DFT results

Q: What does r²SCAN+rVV10 give for CaHfSe3 (space group P63/mmc, hexagonal)?
A: The electronic density of states N(EF) with SO coupling is 0.05 per eV per atom.

Task: estimate the r2SCAN result for V4AuC3 (space group P63/mmc).
Answer: Bader partial charge averaged over V sites 1.46 e, Bader partial charge averaged over Au sites -0.80 e and Bader partial charge averaged over C sites -1.69 e

Task: estimate the r²SCAN+rVV10 result for a-As0.3Te0.2Se0.5 (remark: a learned potential made the glass).
Answer: ε∞ 9.86 and εs 15.2

Task: estimate the r²SCAN+rVV10 result for AcS2 (space group P21/c, monoclinic).
Answer: electric field gradient (EFG) Vzz at actinium nuclei -14.6 ×10²¹ V/m² and EFG asymmetry parameter η at the Ac site 0.81

Q: What does r2SCAN give for Ni2Pt2As5 (space group P-6m2, hexagonal)?
A: The theoretical density is 9.55 g/cm^3, the formation energy with respect to competing phases is 196 meV per atom, the cohesion energy is 4.17 eV/atom and the density of states at the Fermi level is 0.45 per eV per atom.

Task: estimate the MACE-MPA-0 (machine-learned potential) result for Nb4AlB (space group P4/mcc, tetragonal).
Answer: ΔEf -0.4 eV/atom

Task: estimate the r²SCAN+rVV10 result for BaSrMnSe3 (space group Pnma, orthorhombic) (at a temperature of 600 K).
Answer: cubic anharmonic force as a percentage of the harmonic force at classical thermal displacements 30, percent of heat-carrying phonon scattering due to four-phonon processes 16 and off-diagonal contribution to lattice thermal conductivity in percent 26

Task: estimate the HISS result for the (010) facet of AuSnSbTe3 (space group P21/m, monoclinic) (film thickness 4.3 Å).
Answer: calculated Eg 1.4 eV

Task: estimate the HSE06 result for Bi on Zn's site in ZnInGaO4 (space group R3m) (remark: further charges may be stable).
Answer: spectral width of the emission at T = 300 K (e⁻ capture, initial q = +2) 0.59 eV

Q: What does HSE06+D3 give for C16H11IS (space group P1, triclinic)?
A: The cell volume per atom is 12 Å3/atom.

Q: What does r²SCAN with HSE06 band edges give for PdCu/InGaP2(110) (remark: this method failed its lab check)?
A: The n-type Schottky barrier height is 0.80 eV and the p-type Schottky barrier height is 0.93 eV.

Task: estimate the SCAN result for LiCrO2 (space group C2/m).
Answer: total magnetic moment per atom 0.0 Bohr magnetons per atom

Task: estimate the r²SCAN+U+rVV10 result for CaMn3Cl8 (space group R-3m, rhombohedral).
Answer: absolute value of eQV_zz/h at the manganese nucleus 11.3 MHz and frequency of the uppermost Mn NQR line 3.25 MHz

Task: estimate the r²SCAN+rVV10 result for a Sn(100)/SrTl(110) stack.
Answer: W_sep 1.24 J m-2, minimum atom–atom distance between film and substrate 3.26 Å and junction contact potential 1.02 eV

Task: estimate the PBEsol result for a neutral Ga-on-P antisite in CuPt-ordered Ga2PAs (space group R3m) (28-atom cell, from the pure elements).
Answer: E_f 2.3 eV

Task: estimate the r2SCAN result for La3CoAg (space group C2/m, monoclinic).
Answer: Bader partial charge averaged over La sites 0.94 e, Bader partial charge averaged over Co sites -1.48 e and Bader partial charge averaged over Ag sites -1.33 e

Task: estimate the BEEF-vdW result for ZrNbCN (space group P4/mmm, tetragonal).
Answer: lowest optical-branch frequency at the BZ center (negative for an imaginary mode) 189.4 1/cm

Q: What does MACE-MPA-0 (machine-learned potential) give for Zn2PbS3 (space group P-3m1, trigonal)?
A: The lowest optical-branch frequency at the BZ center (negative for an imaginary mode) is -93.12 1/cm.

Task: estimate the r2SCAN result for SrEr2O4 (space group Pnma, orthorhombic).
Answer: highest lattice vibrational frequency 630 1/cm, highest zone-centre LO frequency 630 1/cm, phonon band centre 283 1/cm, Debye temperature ΘD based on the mean phonon frequency ⟨ω⟩ 543 K, largest phonon DOS gap 32 1/cm and zero-point energy correction 52.6 meV per atom

Q: What does r²SCAN+U give for BaCuF4 (space group I4/mcm, tetragonal)?
A: The electric field gradient (EFG) Vzz at barium nuclei is 4.93 ×10²¹ V/m², the EFG asymmetry parameter η at the Ba site is 0.00, the absolute value of eQV_zz/h at the barium nucleus is 28.1 MHz, the frequency of the uppermost Ba NQR line is 14.1 MHz, the electric field gradient (EFG) Vzz at copper nuclei is -13.8 ×10²¹ V/m² and the EFG asymmetry parameter η at the Cu site is 0.04.

Task: estimate the r²SCAN+rVV10 result for MnTaS4 (space group Pmn21, orthorhombic).
Answer: electronic DOS at the Fermi energy 0.31 per eV per atom

Q: What does r2SCAN give for SrSiH (space group R-3m)?
A: The minimum Si–Si interatomic distance is 2.45 Å and the dNN(Sr–H) is 2.49 Å.

Task: estimate the r2SCAN result for the (201) facet of SrPtSn (space group Pnma, orthorhombic).
Answer: WF 3.2 eV

Q: What does HISS give for Hf3FeCo2Pt6 (space group C2/m, monoclinic)?
A: The D(E) averaged from about 0.4 eV below to about 0.4 eV above EF is 0.298 states/eV per atom, the electron spin polarization in an energy window around EF is 16.58 % and the max. atomic spin moment ms is 3.278 μB.

Q: What does r²SCAN with HSE06 band edges give for Li_Zn in ZnBe2S3 (space group Fdd2, orthorhombic) (remark: further charges may be stable)?
A: The (0/−) acceptor level above the valence band is 0.57 eV and the (0/−) acceptor level below the conduction band is 3.54 eV.

Q: What does r2SCAN give for RbCrGeSe2S2 (space group R3)?
A: The ΔEf is -0.9 eV/atom.

Experiment gives BeO (hexagonal, P63mc) a refractive index of 1.72 (at 589 nm).
Task: estimate the PBEsol result for BeO (space group P42/mnm).
Answer: onset of the high-absorption region (α ≥ 10/μm) 7.876 eV, reflectivity R(λ = 589 nm) 7.441 %, optical constant n at 589 nm 1.750, extinction coefficient at 589 nm 0.000, optical constant n at 193 nm 1.948 and extinction coefficient at 193 nm 0.000

Task: estimate the r²SCAN+U result for quadruple perovskite YCu3Mn4O12.
Answer: frequency of the uppermost O NQR line 1.32 MHz

Q: What does r2SCAN give for LaPd4Ga2Al (space group R-3m, rhombohedral)?
A: The n(La 5d) per atom summed over filled states is 2.0, the centre of gravity of the occupied La 5d states with respect to the Fermi energy is -2.10 eV, the n(La 4f) per atom summed over filled states is 0.2, the centre of gravity of the occupied La 4f states with respect to the Fermi energy is -1.93 eV, the n(Pd 4d) per atom summed over filled states is 9.3 and the centre of gravity of the occupied Pd 4d states with respect to the Fermi energy is -3.67 eV.

Task: estimate the r2SCAN result for amorphous Ir39Ti33Zr28 (remark: a learned potential made the glass; not converged).
Answer: thermoelectric power at 300 K 3.8 uV/K

Task: estimate the r²SCAN+rVV10 result for C5H6N2OS (space group P21/c, monoclinic).
Answer: modulus of rigidity (G) 7.1 GPa, elastic modulus (E) 18.6 GPa, Poisson's ratio 0.32, theoretical density 1.59 g/cm^3, modulus of hydrostatic compression 14.6 GPa and universal anisotropy 6.2

Task: estimate the r2SCAN result for La2Zn5Al (space group Cmcm, orthorhombic).
Answer: bandwidth of hyperbolic dispersion 0.00 eV and mean imaginary part of the interband dielectric function from 800 to 2500 nm 43